DFT results

When Ni2RhGa (No. 119) is calculated with DFT-r2SCAN, the M_tot per f.u. is 1.58 μ_B.
We ran PBE+U on Na2Mn2O3F2 (No. 12) (remark: another spin order may be lower) and found that its total magnetic moment is 8.00 μB per formula unit.
When B35 iron germanide is calculated with DFT (LDA) (remark: other calculations of this phase find no net moment), the magnetic moment is 1.40 μB per formula unit.
We ran DFT-r2SCAN on LiCu3O2 (No. 72) and found that its magnetic moment per formula unit is 0.00 μB.
When Tl3MnReO8 (Cm) is calculated with PBE+U, the magnetic moment is 0.00 μB per formula unit.
We ran r2SCANh on CuCd2AuS4 (Cmmm) and found that its magnetic moment per formula unit is 0.00 μB.
When monoclinic nickel tungstate is calculated with DFT-r2SCAN (remark: other calculations of this phase find no net moment), the magnetic moment per formula unit is 2.00 μB.
We ran DFT-PBE on CoCd2 (No. 70) (remark: another spin order may be lower) and found that its net magnetic moment is 1.08 μB per formula unit.
When Tl3InTe3 (No. 2) is calculated with r2SCAN+rVV10, the magnetic moment per formula unit is 0.00 μB.
We ran DFT-r2SCAN on LuNi3B2 (No. 191) and found that its net moment per formula unit is 0.00 μB.
We ran HSEsol on Th2S3 (thorium sesquisulfide) (No. 62) and found that its magnetic moment is 0.00 μB/formula unit.
We ran DFT (LDA) on MnZn3 (No. 166) (remark: not the ground state) and found that its total spin moment is 1.49 μB/formula unit.
We ran DFT-PBEsol on Ta2CrC2 (R-3m) (remark: another spin order may be lower) and found that its net moment is 1.34 μB/formula unit.
We ran r2SCAN+rVV10 on YPdSb (Pnma) and found that its net magnetic moment is 0.00 μB per formula unit.
When Nb3WC4 (No. 221) is calculated with r2SCAN+rVV10, the net moment per formula unit is 0.00 μB.
When Hf2FeCo3 (No. 166) is calculated with DFT-r2SCAN, the magnetic moment is 5.2 μB per formula unit.
When CuHgPCl (No. 65) is calculated with r2SCAN+rVV10, the net moment per formula unit is 0.00 μB.
When Ba2SbBr (No. 166) is calculated with r2SCAN+rVV10, the M_tot per f.u. is 0.00 μ_B.
We ran r2SCAN+U on Ca6FeCr5O24 (No. 119) (remark: the magnetic order is undecided) and found that its net magnetic moment is 2.00 μB per formula unit.
We ran r2SCAN+rVV10 on Li2MgSiSe4 (Pc) and found that its total spin moment is 0.00 μB/formula unit.
We ran DFT-r2SCAN on Y8PtIn3 (P63mc) and found that its magnetic moment per formula unit is 0.00 μB.
When Sr2Cu6P5 (No. 139) is calculated with DFT-PBEsol, the net moment per formula unit is 0.00 μB.
We ran DFT-r2SCAN on BaCaCdGa2GeO8 (Pc) and found that its magnetic moment per formula unit is 0.00 μB.
We ran DFT-r2SCAN on Sr2(NO3)(OH)3 (No. 189) and found that its magnetic moment is 0.00 μB per formula unit.
We ran DFT-r2SCAN on V3Fe3C (No. 227) and found that its net moment per formula unit is 4.63 μB.
We ran PBEsol+U+SOC on Ba2UCrO6 (No. 225) (remark: other calculations of this phase find no net moment) and found that its magnetic moment is 3.75 μB/formula unit.
We ran DFT-r2SCAN on Y2MnPt4As3 (No. 115) (remark: another spin order may be lower) and found that its magnetic moment is 4.54 μB per formula unit.
When LaScTi2O6 (No. 146) is calculated with DFT-PBEsol (remark: another spin order may be lower), the net magnetic moment is 2.0 μB per formula unit.
We ran DFT-r2SCAN on Ti2Pd2In (No. 136) and found that its net moment per formula unit is 0.00 μB.
When V2Pd8Si (No. 71) is calculated with DFT-r2SCAN, the magnetic moment is 0.00 μB per formula unit.
We ran r2SCAN+U on CaFe(CO3)2 (No. 2) and found that its net magnetic moment is 0.00 μB/formula unit.
When Li4Ca3Si2N6 (No. 12) is calculated with DFT-r2SCAN, the magnetic moment per formula unit is 0.00 μB.